First-principles data

Within r²SCAN+rVV10 and r²SCAN, MoTeSe (R3m, rhombohedral) is found to have an electron–LO-phonon coupling constant αe of 0.061, a polaronic binding energy of a conduction electron of 1.7 meV, a polaronic electron mass of 0.61 m_e, a hole Fröhlich parameter αh of 0.082, a binding energy E_pol of a hole polaron of 2.3 meV and a m_pol (holes) of 1.1 m_e.

Within r²SCAN+rVV10 and r²SCAN, K2Hg3Ge2S8 (C2) is found to have an electron–LO-phonon coupling constant αe of 1.59, a polaronic binding energy of a conduction electron of 36 meV, a polaronic electron mass of 0.52 m_e, a hole Fröhlich parameter αh of 2.21, a binding energy E_pol of a hole polaron of 50 meV and a m_pol (holes) of 1.2 m_e.

Sn2(BF4)F3 (Pnma, orthorhombic) was studied in r²SCAN+rVV10 and r²SCAN, where its electron–LO-phonon coupling constant αe equals 5.61 and its mean polar LO phonon energy equals 32 meV.

CaZrTeO6 (P-31c, trigonal) was studied in DFT (r2SCAN), where its electron–LO-phonon coupling constant αe equals 3.12, its polaronic binding energy of a conduction electron equals 207 meV and its mean polar LO phonon energy equals 66 meV.

Within DFT (r2SCAN), RbZn4(BO3)3 (P2/c, monoclinic) is found to have an electron–LO-phonon coupling constant αe of 3.00, a polaronic binding energy of a conduction electron of 137 meV, a polaronic electron mass of 0.88 m_e and a mean polar LO phonon energy of 44 meV.

Sr4BiPO (I4mm, tetragonal) was studied in r²SCAN+rVV10 and r²SCAN, where its electron–LO-phonon coupling constant αe equals 1.16, its polaronic binding energy of a conduction electron equals 30 meV, its polaronic electron mass equals 0.34 m_e, its hole Fröhlich parameter αh equals 1.78 and its binding energy E_pol of a hole polaron equals 47 meV.

Ba3Ga3N5 (C2/c) was studied in DFT (r2SCAN), where its electron–LO-phonon coupling constant αe equals 1.46, its polaronic binding energy of a conduction electron equals 57 meV, its polaronic electron mass equals 0.44 m_e and its mean polar LO phonon energy equals 38 meV.

ZrTiSnO6 (P42nm) was studied in DFT (r2SCAN), where its electron–LO-phonon coupling constant αe equals 2.82, its polaronic binding energy of a conduction electron equals 240 meV, its polaronic electron mass equals 2.7 m_e, its hole Fröhlich parameter αh equals 3.03, its binding energy E_pol of a hole polaron equals 259 meV and its m_pol (holes) equals 3.5 m_e.

Within DFT (r2SCAN), magnesium vanadium oxide (Mg3V2O8) (R-3m, rhombohedral) is found to have an electron–LO-phonon coupling constant αe of 6.77 and a mean polar LO phonon energy of 79 meV.

Ba2GeSb4S10 (P42/mbc, tetragonal) was studied in r²SCAN+rVV10 and r²SCAN, where its electron–LO-phonon coupling constant αe equals 1.47, its polaronic binding energy of a conduction electron equals 38 meV, its polaronic electron mass equals 0.55 m_e, its hole Fröhlich parameter αh equals 2.12, its binding energy E_pol of a hole polaron equals 56 meV and its m_pol (holes) equals 1.4 m_e.

Within DFT (r2SCAN), orthorhombic Ba2SiO4 is found to have an electron–LO-phonon coupling constant αe of 3.66, a polaronic binding energy of a conduction electron of 170 meV, a polaronic electron mass of 1.7 m_e, a hole Fröhlich parameter αh of 10.1 and a mean polar LO phonon energy of 44 meV.

Sr4OBr6 (P63mc, hexagonal) was studied in r²SCAN+rVV10 and r²SCAN, where its electron–LO-phonon coupling constant αe equals 2.37, its polaronic binding energy of a conduction electron equals 61 meV, its polaronic electron mass equals 0.49 m_e and its mean polar LO phonon energy equals 25 meV.